DFT results

Q: What does HSE06+SOC give for holes in YInSe2 (R-3m)?
A: The Seebeck coefficient S at T = 600 K and doping concentration 1e+18 cm⁻³ is 402 μV K⁻¹, the Seebeck coefficient S at T = 600 K and doping concentration 1e+19 cm⁻³ is 213 μV K⁻¹ and the Seebeck coefficient S at T = 600 K and doping concentration 1e+20 cm⁻³ is 73 μV K⁻¹.